- In4SbTe3(100) slab (I4/mmm), 15.3 Å thin film: r2SCAN (remark: doubtful) density of states within about 0.2 eV of the Fermi level 0.376 states/eV per atom
- TaWS2Se2 (P3m1), +3% (0001) biaxial strain: HSEsol density of states within about 0.2 eV of the Fermi level 0.370 states/eV per atom
- gallium arsenide (P2/m): r2SCAN density of states within about 0.2 eV of the Fermi level 0.436 states/eV per atom, mean Fermi velocity 12.58 10⁵ m/s
- SnTi2Te6 (P-31m): r²SCAN+rVV10 density of states within about 0.2 eV of the Fermi level 0.543 states/eV per atom
- HfTiAu2 (P4mm), -2.25% (001) biaxial strain: optB88-vdW density of states within about 0.2 eV of the Fermi level 0.518 states/eV per atom, mean Fermi velocity 4.535 10⁵ m/s, energy relative to the unstrained cell 9.468 meV/atom, mean in-plane stress, positive in tension -3.545 GPa
- Fe4CoNi3 (P4/mmm): AM05 density of states within about 0.2 eV of the Fermi level 0.863 states/eV per atom, spin polarisation near the Fermi level -38.92 %, largest spin moment on one atom 2.558 μB
- TiFeSi2 (Fm-3m), at the lattice parameters of MnFeSi2: OFR2 density of states within about 0.2 eV of the Fermi level 0.694 states/eV per atom, mean Fermi velocity 3.092 10⁵ m/s, spin polarisation near the Fermi level 65.44 %, largest spin moment on one atom 1.140 μB
- Pt3Si (Pm-3m): r2SCAN density of states within about 0.2 eV of the Fermi level 0.348 states/eV per atom, mean Fermi velocity 3.425 10⁵ m/s
- SrAu2Zn (R-3m), on the lattice of SrRh2Zn: r²SCAN+D3(BJ)-ATM density of states within about 0.2 eV of the Fermi level 0.369 states/eV per atom, mean Fermi velocity 8.249 10⁵ m/s
- Ti2IrPtNi2Al2 (P-4m2): BLYP density of states within about 0.2 eV of the Fermi level 0.845 states/eV per atom
- platinum, uniaxial strain ∥ [111]: +1%: WC density of states within about 0.2 eV of the Fermi level 1.830 states/eV per atom, mean Fermi velocity 4.200 10⁵ m/s, Drude plasma energy (mean over directions) 8.787 eV, Drude plasma energy (in the basal plane) 8.898 eV, Drude plasma energy (along c) 8.561 eV, resistivity times mean free path, ρλ (mean over directions) 3.492 10⁻¹⁶ Ω m²; vs experiment: unstrained Pt (Fm-3m): plasma energy 5.1 eV, plasma energy 6.6 eV (300 K, infrared Drude fit)
- HfRuRhGa (F-43m), biaxially strained by +4.5% in the (001) plane, cell otherwise fixed: HSE06 density of states within about 0.2 eV of the Fermi level 0.071 states/eV per atom, energy relative to the unstrained cell 86.72 meV/atom, mean in-plane stress, positive in tension 18.45 GPa
- ScHf2N (Cmmm): PBEsol density of states within about 0.2 eV of the Fermi level 0.684 states/eV per atom, mean Fermi velocity 3.657 10⁵ m/s, shear modulus (Hill average) 53.30 GPa, Young's modulus (Hill average) 139.7 GPa, Drude plasma energy (mean over directions) 4.174 eV, resistivity times mean free path, ρλ (mean over directions) 11.99 10⁻¹⁶ Ω m²
- ScInSeTe2 (R-3m): mBEEF density of states within about 0.2 eV of the Fermi level 0.158 states/eV per atom
- Mn2C (Pnnm), +1.6% [010] uniaxial strain, lateral dimensions fixed: PBEsol density of states within about 0.2 eV of the Fermi level 1.168 states/eV per atom, spin polarisation near the Fermi level 39.75 %, largest spin moment on one atom 1.660 μB, magnetocrystalline anisotropy (positive for an easy axis) -0.117 meV/atom, magnetocrystalline anisotropy per volume (positive for an easy axis) -1.982 MJ/m³, orbital moment of the most magnetic element 0.006 μB
- TiP-type molybdenum monocarbide, pressure: 8 GPa: HISS density of states within about 0.2 eV of the Fermi level 0.247 states/eV per atom
- HfTiNbSn (P4mm), -1.6% (001) biaxial strain: r²SCAN+SOC density of states within about 0.2 eV of the Fermi level 0.651 states/eV per atom, mean Fermi velocity 4.026 10⁵ m/s, energy relative to the unstrained cell 6.489 meV/atom, mean in-plane stress, positive in tension -3.286 GPa
- Mg2Al (P63/mmc): LDA density of states within about 0.2 eV of the Fermi level 0.395 states/eV per atom
- ZrNbCoSi2 (I-4m2): mBEEF density of states within about 0.2 eV of the Fermi level 0.523 states/eV per atom, spin polarisation near the Fermi level 4.06 %, largest spin moment on one atom 1.483 μB
- SrCuGa2Al (I-4m2), (100) surface, 8.4 Å film: MS-B86bl density of states within about 0.2 eV of the Fermi level 0.500 states/eV per atom
- InNiF6 (R-3), +3% uniaxial strain along [0001], other dimensions held: PBEsol density of states within about 0.2 eV of the Fermi level 0.444 states/eV per atom, spin polarisation near the Fermi level 99.96 %, largest spin moment on one atom 0.799 μB
- AgCuHgPbSe4 (I-4): r²SCAN+SOC density of states within about 0.2 eV of the Fermi level 0.212 states/eV per atom
- CsCl-type PdAl, +3.38% shear, axes [110] and [001]: HSEsol density of states within about 0.2 eV of the Fermi level 0.253 states/eV per atom, mean Fermi velocity 12.71 10⁵ m/s, energy relative to the unstrained cell 3.957 meV/atom, shear stress 2.636 GPa
- Y2Hf2Ir3 (R-3m): PBEsol density of states within about 0.2 eV of the Fermi level 0.399 states/eV per atom